Calculated properties

MACE-MPA-0 (machine-learned potential) run on Ge2SiC (Cm) finished: unit cell volume = 259.5 Å³, number of atoms in the cell = 16
HSE run on BaMgZnGa2 (I-4m2) finished: cell volume = 241.9 Å³, number of formula units Z = 2, volume per atom = 24.19 Å³
r2SCAN+rVV10 run on SnF3 (R-3) finished: unit-cell volume (hexagonal axes, 24 atoms) = 378.5 Å³, volume per atom = 15.77 Å³
r2SCAN+rVV10 run on ZrPtGe2 (P4/nmm) finished: unit cell volume = 137.6 Å³, number of formula units Z = 2, volume per atom = 17.20 Å³